Cr₂SiO₄ (space group Fddd, #70); r2SCAN+U; vibrational entropy (50 K): 5.6 J/(mol K); vibrational entropy (100 K): 25.9 J/(mol K); vibrational entropy (200 K): 74.9 J/(mol K); vibrational entropy (298 K): 118.3 J/(mol K); vibrational entropy (600 K): 217.0 J/(mol K); vibrational entropy (1000 K): 300.3 J/(mol K)
In₂Cu₂O₅ (space group Pna2₁, #33); DFT (r2SCAN); vibrational entropy (50 K): 12.6 J/(mol K); vibrational entropy (100 K): 46.8 J/(mol K); vibrational entropy (200 K): 122.4 J/(mol K); vibrational entropy (298 K): 187.2 J/(mol K); vibrational entropy (600 K): 325.8 J/(mol K); vibrational entropy (1000 K): 435.6 J/(mol K)
In₆AsO₁₂ (space group R3̄, #148); DFT (r2SCAN); vibrational entropy (50 K): 34 J/(mol K); vibrational entropy (100 K): 114 J/(mol K); vibrational entropy (200 K): 276 J/(mol K); vibrational entropy (298 K): 412 J/(mol K); vibrational entropy (600 K): 703 J/(mol K); vibrational entropy (1000 K): 935 J/(mol K)
CaCu3O4 (space group Cmmm); DFT (r2SCAN); vibrational entropy (50 K): 13.6 J/(mol K); vibrational entropy (100 K): 48.8 J/(mol K); vibrational entropy (200 K): 122.4 J/(mol K); vibrational entropy (298 K): 182.4 J/(mol K); vibrational entropy (600 K): 307.2 J/(mol K); vibrational entropy (1000 K): 405.6 J/(mol K)